Within r2SCAN, Hf4Ti2CN5 (P1) is found to have a lattice parameter a of 3.164 Å, a unit-cell parameter b of 5.490 Å and a cell length c of 8.289 Å.
Within r2SCAN, As substituting for Sn in K2NbSnO6 (Fm-3m) (1 in 4) is found to have a lattice parameter a of 8.014 Å, a doped-site bond distance d_avg, averaged over the 6 nearest neighbours of 1.871 Å and a volume change per atom of -2.542 %.
Within HSE06+D3, C6H16O14 (P-1) (under 2 GPa pressure) is found to have a lattice parameter a of 6.007 Å, a unit-cell parameter b of 6.734 Å, a cell length c of 7.102 Å, a crystallographic density Dx of 2.111 g/cm^3, an average nearest-neighbor distance ⟨dNN⟩ of 1.050 Å and a minimum distance from H to its nearest neighbors of 0.972 Å.
Within r2SCAN, Pb at the Ru position (site 1 of 2) in Ru2Si (Pnma) (12.5% Pb substitution) is found to have a lattice parameter a of 5.504 Å, a unit-cell parameter b of 3.873 Å, a cell length c of 8.098 Å, a doped-site bond distance d_avg, averaged over the 13 nearest neighbours of 2.968 Å and a volume change per atom of 10.07 %.